DFT results

BiPdBa (space group P-6m2, no. 187) | r²SCAN+rVV10 | states at Fermi level with spin-orbit coupling 0.68 per eV per atom
Sn3Sc10Sb3 (space group P-62m, no. 189) | r²SCAN | states at Fermi level with spin-orbit coupling 0.73 per eV per atom
HfTi3P2 (space group I4mm) | r²SCAN | states at Fermi level with spin-orbit coupling 0.47 per eV per atom | cohesive energy with spin-orbit coupling 5.62 eV/atom
Cu2Ir2Y3Si4 (space group Immm, no. 71) | r²SCAN | states at Fermi level with spin-orbit coupling 0.48 per eV per atom | cohesive energy with spin-orbit coupling 5.60 eV/atom
Rh5Hf2As (space group Pbam, no. 55) | r²SCAN | states at Fermi level with spin-orbit coupling 0.07 per eV per atom
SnPt5Pd2 (space group Pbam, no. 55) | r²SCAN | states at Fermi level with spin-orbit coupling 0.77 per eV per atom
BiZn2Pd6 (space group C2/m, no. 12) | r²SCAN | states at Fermi level with spin-orbit coupling 0.54 per eV per atom
Rh6CrW (space group P4/mmm, no. 123) | r²SCAN | states at Fermi level with spin-orbit coupling 0.80 per eV per atom | cohesive energy with spin-orbit coupling 5.53 eV/atom
ZnCuIr (space group C2/m, no. 12) | r²SCAN | states at Fermi level with spin-orbit coupling 0.38 per eV per atom | cohesive energy with spin-orbit coupling 3.98 eV/atom
SnInPd2 (space group Imma, no. 74) | r²SCAN | states at Fermi level with spin-orbit coupling 0.28 per eV per atom
In3Pt12Fe (space group P4/mmm, no. 123) | r²SCAN | states at Fermi level with spin-orbit coupling 0.69 per eV per atom
Cu2Na2TeSe (space group P-6m2, no. 187) | r²SCAN | states at Fermi level with spin-orbit coupling 0.003 per eV per atom
Ba3Au3Zn2 (space group Cmcm) | r²SCAN | states at Fermi level with spin-orbit coupling 0.61 per eV per atom
Sn4CoMn (space group I422, no. 97) | r²SCAN | states at Fermi level with spin-orbit coupling 0.26 per eV per atom
BiY6Sb2Te3 (space group C2/m, no. 12) | r²SCAN+rVV10 | states at Fermi level with spin-orbit coupling 0.39 per eV per atom
ZnHfMg14 (space group P-6m2, no. 187) | r²SCAN | states at Fermi level with spin-orbit coupling 0.44 per eV per atom | cohesive energy with spin-orbit coupling 1.92 eV/atom